Task: estimate the DFT-r2SCAN result for orthorhombic NiCoMg (space group Amm2).
Answer: magnetisation 0.59 T and spin polarisation at Fermi level -42 %

Q: What does r²SCAN+rVV10 with HSE06 band edges give for Se_Cd in monoclinic CdMg2Se3 (space group Cc) (at the chemical potential limit most favorable to the defect)?
A: The formation energy with Fermi level at valence band top (charge +2) is 0.59 eV, the formation energy with Fermi level at valence band top (charge +1) is 0.93 eV, the formation energy with Fermi level at valence band top (charge 0) is 1.77 eV, the formation energy with Fermi level at valence band top (charge -1) is 3.92 eV and the formation energy with Fermi level at valence band top (charge -2) is 6.13 eV.

Task: estimate the r²SCAN+rVV10 result for orthorhombic LaP3O9 (space group C2221).
Answer: formation energy -2.76 eV/atom

Task: estimate the DD-RSH-CAM result for O_N in monoclinic ZnN6 (space group P21/c) (4e (0.16, 0.54, 0.67)) (remark: further charges may be stable).
Answer: transition level above valence band (+1/-1) 2.98 eV and transition level below conduction band (+1/-1) 4.01 eV

Q: What does DFT (LDA) give for monoclinic Zr2HfO6 (space group Cm) (remark: doubtful: it includes the strain energy of another functional's geometry)?
A: The formation energy is -3.77 eV/atom.

Task: estimate the r²SCAN+rVV10 result for monoclinic PaCaRb2S4 (space group P2/m).
Answer: energy above hull 0.0 meV/atom, cohesive energy 4.83 eV/atom, density 4.21 g/cm³ and formation energy with spin-orbit coupling -1.948 eV/atom

Q: What does r²SCAN+rVV10 with HSE06 band edges give for tetragonal Sn (100) on orthorhombic Ba2In2O5 (100) (remark: this method failed a lab check: a barrier's change between two metals on one substrate)?
A: The electron barrier is 0.08 eV and the hole barrier is 2.10 eV.

Task: estimate the r²SCAN+rVV10 result for tetragonal SnBa4P4 (space group P42/nmc) (temperature: 300 K).
Answer: cubic forces at classical thermal displacements percent of harmonic 20, four phonon percent of heat carrying phonons scattering 8 and tunnelling percent of conductivity 8

Task: estimate the r²SCAN+rVV10 result for orthorhombic ordered Mg0.5Cd0.5Te (space group Amm2).
Answer: volume 34.0 Å³/atom

Task: estimate the DFT-r2SCAN result for tetragonal AgLa5 (space group P4/mmm) ((110) plane strained biaxially by +3%, remaining dimensions unchanged) (remark: without LO-TO splitting).
Answer: highest zone-center phonon 90 cm-1

Q: What does HSE06+BSE give for tetragonal ordered NaCl0.5I0.5 (space group I-42d)?
A: The binding energy of the lowest direct exciton is 0.899 eV, the energy of the lowest bright exciton is 3.828 eV and the refractive index at 589 nm with excitons is 1.789.

Task: estimate the DFT-r2SCAN result for cubic Pd4LaSi12 (space group Im-3).
Answer: field gradient's asymmetry (Si) 0.54

Q: What does r²SCAN+rVV10 shifted to the HSE06 gap give for rhombohedral AgBaSeI (space group R-3m)?
A: The refractive index at 589 nm (across c) is 2.46 and the refractive index at 589 nm (along c) is 2.38.

Task: estimate the r²SCAN+rVV10 result for triclinic C30H46 (space group P-1).
Answer: bulk modulus 12 GPa

Q: What does DFT-r2SCAN give for monoclinic CrZn4Se5 (space group Cm)?
A: The log moment slope with log volume is 0.17 and the hydrostatic bulk modulus is 63.0 GPa.

Task: estimate the r²SCAN+U result for monoclinic U3ScK2O11 (space group C2/c).
Answer: volume 14.7 Å³/atom

Task: estimate the DFT-r2SCAN result for tetragonal GaIrMn2 (space group P4/mmm).
Answer: plasma frequency 4.07 eV, rms Fermi velocity 4.25 ×10⁵ m/s, resistivity times mean free path 13.9 ×10⁻¹⁶ Ω m², lowest plasma frequency 3.26 eV, highest plasma frequency 4.42 eV and resistivity times mean free path along best axis 12.5 ×10⁻¹⁶ Ω m²

Task: estimate the DFT-r2SCAN result for tetragonal RhMoZrHf (space group P4mm).
Answer: interband ε2 (3 eV) 19 and interband ε2 (5 eV) 12

Q: What does HSE06 with spin–orbit coupling give for holes in P2O5 (space group Fdd2) (remark: The holes are so heavy that they may hop rather than move in bands, which the calculation assumes)?
A: The Seebeck coefficient at 600 K (doping 1e+18 per cm³) is 860 μV/K, the Seebeck coefficient at 600 K (doping 1e+19 per cm³) is 661 μV/K, the Seebeck coefficient at 600 K (doping 1e+20 per cm³) is 463 μV/K and the Seebeck coefficient at 600 K (doping 1e+21 per cm³) is 268 μV/K.

Task: estimate the DFT-PBEsol result for monoclinic Bi2HgInP2 (space group Pm).
Answer: formation energy 0.09 eV/atom

Q: What does DFT-PBEsol give for neutral V_C (next to 3 Nb and 3 Ta) in trigonal NbTaTi2C2 (space group P3m1) (48-atom supercell)?
A: The density of states within about 0.4 eV of the Fermi level is 0.755 states/eV per atom.

Task: estimate the r²SCAN with spin–orbit coupling result for orthorhombic ordered Hg0.5Zn0.5Te (space group Pmn21) (remark: The undoped crystal's own electrons and holes change the coefficient by 10 μV/K or more up to 10¹⁸ per cm³ at 600 K and up to 10¹⁹ at 900 K, and the second set's often at heavier doping and lower temperature too. Those values, of which some even have their sign reversed, hang on the gap, and on giving electrons and holes the same relaxation time. r2SCAN usually makes a gap too narrow. HSE06 gives these bands a gap of 0.72 eV).
Answer: undoped Seebeck coefficient (a, 300 K) -208 μV/K, undoped Seebeck coefficient (a, 600 K) -158 μV/K, undoped Seebeck coefficient (a, 900 K) -122 μV/K, undoped Seebeck coefficient (b, 300 K) -482 μV/K, undoped Seebeck coefficient (b, 600 K) -270 μV/K and undoped Seebeck coefficient (b, 900 K) -199 μV/K

Q: What does HISS give for cubic Pt3Ta (space group Fm-3m)?
A: The computed band gap is 0.00 eV.

Task: estimate the r²SCAN+U result for Cu3MgFe4O12 (space group Im-3).
Answer: nearest neighbours (Cu–O) 1.85 Å, nearest neighbours (Fe–O) 1.97 Å and nearest neighbours (Mg–O) 2.58 Å